Simulation summary

r²SCAN+U run on V2MoF8 [C2/m, monoclinic] finished: mean atomic volume = 12.8 Å3/atom